## Mg2IrCu3 (R-3m)
r2SCAN results
conventional cell volume (hexagonal axes): 260.2 Å³
number of atoms in the cell: 18
volume per atom: 14.46 Å³

## NbAl3 (Pm-3m)
r2SCAN+SOC results
unit cell volume (4 atoms): 62.54 Å³
volume per atom: 15.64 Å³

## Bi2 Ge1 S4 (I-4m2, no. 119)
PBEsol results
unit cell volume (14 atoms): 335.1 Å³

## Li2MgCd (P63/mmc)
PET-MAD-S 1.6 (machine-learned potential) results
cell volume: 168.3 Å³
number of formula units Z: 2

## WMoSi4 (tungsten molybdenum silicide) (Cmmm, no. 65)
SevenNet-l3i5 (machine-learned potential) results
unit cell volume: 163.5 Å³
number of formula units Z: 2
volume per atom: 13.62 Å³

## AgNi3Cl8 (P2/m)
r2SCAN+U results
cell volume V (12 atoms): 263.5 Å³

## Tl5AcS4 (thallium actinium sulfide) (C2/m, no. 12)
r2SCAN+rVV10 results
conventional cell volume (Z = 2): 600.2 Å³

## Ba2PtZnN (barium platinum zinc nitride) (P4/mmm, no. 123)
SevenNet-l3i5 (machine-learned potential) results
cell volume (Z = 1): 128.0 Å³

## Al1 As1 S4 (I-4, no. 82)
SCAN+rVV10 results
conventional cell volume (12 atoms): 279.4 Å³

## Ca2Ga2I (calcium gallium iodide) (P63/mmc, no. 194)
r2SCAN results
unit cell volume: 272.1 Å³
number of formula units Z: 2
volume per atom: 27.21 Å³

## FeSO4 (ferrous sulfate) (Cmcm, no. 63)
PBEsol results
unit cell volume (Z = 4): 266.6 Å³

## PdTaNbS6 (palladium tantalum niobium sulfide) (Cm, no. 8)
PBE+D3(BJ) results
cell volume V (18 atoms): 334.0 Å³
volume per atom: 18.56 Å³

## ZrGe2 (zirconium digermanide) (Fddd, no. 70)
r2SCAN results
cell volume (Z = 8): 434.4 Å³
volume per atom: 18.10 Å³

## BaIrPtS6 (barium iridium platinum sulfide) (P312, no. 149)
MACE-MPA-0 (machine-learned potential) results
unit cell volume (Z = 1): 231.7 Å³

## TiOBr (titanium oxybromide) (Pmmn, no. 59)
r2SCAN+rVV10 results
unit cell volume (6 atoms): 111.6 Å³

## C2 N1 O1 Zr4 (R-3m, no. 166)
r2SCAN results
unit-cell volume (hexagonal axes, 24 atoms): 302.9 Å³